First-principles data

Re4S5Se3 (Cm) was studied in r2SCAN+D3(BJ), where its unit cell volume equals 451.9 Å³ and its number of formula units Z equals 2. CsRbSc6In6(NO2)2F40 (Pm) was studied in r²SCAN, where its volume of the conventional unit cell equals 828.0 Å³ and its number of formula units Z equals 1. Hf3Ir2Cu (P4/mmm) was studied in MS-PBEl, where its cell volume V (Z = 1) equals 101.5 Å³ and its volume per atom equals 16.91 Å³. Within r2SCAN+rVV10, TbPO4 (I41/amd) is found to have a cell volume (Z = 4) of 287.0 Å³ and a volume per atom of 11.96 Å³. Within MACE-MPA-0 (machine-learned potential), LaRhAuGa2 (P4/nmm) is found to have a volume of the unit cell of 205.7 Å³ and a number of formula units Z of 2. ordered In0.5Ga0.5P0.25As0.75 (P3m1) was studied in r²SCAN, where its conventional cell volume (8 atoms) equals 199.4 Å³ and its volume per atom equals 24.92 Å³. Within r²SCAN, BaB2C5 (C2) is found to have a cell volume V (32 atoms) of 427.2 Å³ and a volume per atom of 13.35 Å³. Within r²SCAN, Pb2ReO4 (Pbam) is found to have a volume of the unit cell (28 atoms) of 452.2 Å³. ordered Ge0.25Sn0.75O2 (C2/m) was studied in r²SCAN, where its unit cell volume equals 273.7 Å³ and its number of atoms in the cell equals 24. Within BLYP, TaNbO5 (Pm) is found to have a volume of the conventional unit cell (7 atoms) of 101.4 Å³. SnPb3 (P-4m2) was studied in PET-MAD-S 1.6 (machine-learned potential), where its unit-cell volume equals 159.1 Å³ and its number of formula units Z equals 1. Sb2CuCS2 (P3m1) was studied in r²SCAN, where its unit cell volume equals 116.7 Å³, its number of atoms in the cell equals 6 and its volume per atom equals 19.45 Å³. Hf(Se2O5)(SeO4) (Cc) was studied in r²SCAN, where its unit cell volume equals 827.3 Å³ and its number of formula units Z equals 4. Within r2SCAN+rVV10, BaGdO3 (R-3c) is found to have a cell volume V (hexagonal axes) of 495.6 Å³ and a number of formula units Z of 6. Within r2SCAN+rVV10, 1T-ZrTe2 (P-3m1) is found to have a unit cell volume of 93.24 Å³, a number of atoms in the cell of 3 and a volume per atom of 31.08 Å³. Within r2SCAN+rVV10, WSTe (P-6m2) is found to have a unit-cell volume of 129.1 Å³ and a number of atoms in the cell of 6.